{"formula": "ordered Hg₀.₄Zn₀.₆Se", "sg": "No. 160", "xc": "DFT (PBEsol)", "volume per atom [Å3/atom]": 24.8}
{"formula": "CrMn₂Pt", "sg": "No. 123", "xc": "DFT (PBEsol)", "remark": "doubtful", "volume per atom [Å3/atom]": 12.3}
{"formula": "FeAlSn", "sg": "No. 107", "xc": "DFT (PBEsol)", "volume per atom [Å3/atom]": 15.2}
{"formula": "SrCuGa", "sg": "No. 194", "xc": "HSE03", "volume per atom [Å3/atom]": 24.7}
{"formula": "YScInN₃", "sg": "No. 44", "xc": "MS2", "volume per atom [Å3/atom]": 12.9}
{"formula": "Li₅CoF₈", "sg": "No. 65", "xc": "r2SCAN+U", "volume per atom [Å3/atom]": 9.4}
{"formula": "HgMo2Te2Se2", "sg": "P-3m1", "xc": "r2SCAN+rVV10", "volume per atom [Å3/atom]": 24.1}
{"formula": "Sc₃CoCu", "sg": "No. 69", "xc": "r2SCAN meta-GGA", "volume per atom [Å3/atom]": 17.9}
{"formula": "Y₂PtSn₂", "sg": "No. 12", "xc": "r2SCAN meta-GGA", "volume per atom [Å3/atom]": 24.3}
{"formula": "CsTbBeSe₃", "sg": "No. 63", "xc": "r2SCAN+rVV10", "volume per atom [Å3/atom]": 28.7}
{"formula": "ordered Zr₀.₅Ti₀.₅S₀.₅Se₁.₅", "sg": "No. 8", "xc": "r2SCAN+D3(BJ)", "volume per atom [Å3/atom]": 23.2}
{"formula": "ordered HfTe₀.₅Se₀.₅", "sg": "No. 26", "xc": "r2SCAN meta-GGA", "volume per atom [Å3/atom]": 22.1}
{"formula": "CaV₂O₆", "sg": "No. 12", "case": "uniaxial [010] strain of -1%", "xc": "r2SCAN meta-GGA", "volume per atom [Å3/atom]": 14.2}
{"formula": "N₂TeSe₂", "sg": "No. 12", "xc": "r2SCAN+rVV10", "volume per atom [Å3/atom]": 25.8}
{"formula": "Ir₄Cu₃Al", "sg": "No. 139", "xc": "DFT (PBEsol)", "volume per atom [Å3/atom]": 12.9}
{"formula": "SrYb(CN₂)Br₂", "sg": "No. 8", "xc": "r2SCAN meta-GGA", "volume per atom [Å3/atom]": 21.4}